mercury zinc telluride (Hg<sub>2</sub>ZnTe<sub>3</sub>) (space group Cc), temperature: 300
functional: Boltzmann equation in PBEsol
average phonon linewidth-to-frequency ratio at 300 K from the Boltzmann transport equation with PBEsol: 4.28 %
fraction of lattice thermal conductivity due to wave-like tunneling at 300 K from the Boltzmann transport equation with PBEsol: 6.33 %